DFT results

Compound, Symmetry, System, Functional, Result
Ta2V3Cu, R-3m, -, HSE06, lowest optical phonon at the zone centre (negative if imaginary) 127.1 cm⁻¹
AlNi2Cu3, P6/mmm, -, PBEsol, lowest optical phonon at the zone centre (negative if imaginary) -105.9 cm⁻¹
AlNbW2, P42/mmc, -, PBEsol, lowest optical phonon at the zone centre (negative if imaginary) 119.7 cm⁻¹; resistivity from phonons at 300 K (in the basal plane) 62.00 μΩ cm; resistivity from phonons at 300 K (along c) 40.10 μΩ cm; electron-phonon coupling constant λ 0.377; electrons' mean free path at 300 K 5.551 nm
hexagonal Mn3Sn, P63/mmc, -, SevenNet-l3i5 (machine-learned potential), lowest optical phonon at the zone centre (negative if imaginary) 24.97 cm⁻¹
SnS2, R-3m, -, PET-MAD-S 1.6+D3(BJ) (machine-learned potential), lowest optical phonon at the zone centre (negative if imaginary) 24.30 cm⁻¹
ordered Ga0.2Al0.8P0.2Sb0.8, R3m, (0001) plane strained biaxially by +1%, r²SCAN, lowest optical phonon at the zone centre (negative if imaginary) 39.53 cm⁻¹
ordered HgTeSe1.5S0.5, Cm, (001) plane strained biaxially by -1.5%, HSE06+D3(BJ), lowest optical phonon at the zone centre (negative if imaginary) -49.94 cm⁻¹
Ce2N2Se, P-3m1, (0001) plane strained biaxially by -3%, PBEsol+SOC, lowest optical phonon at the zone centre (negative if imaginary) 121.8 cm⁻¹